We ran r2SCAN on a neutral manganese vacancy in MnCo₇ (Fm3̄m) and found that its vacancy-induced change in total magnetic moment is -2.41 μB.
We ran r2SCAN on a neutral germanium vacancy in clinoenstatite-type magnesium metagermanate and found that its vacancy-induced change in total magnetic moment is 0.00 μB.
When a neutral sulfur vacancy in Ba₄Sr₈Ca₄LaAsS₁₆ (I4/m) is calculated with r2SCAN+rVV10, the vacancy-induced change in total magnetic moment is 0.00 μB.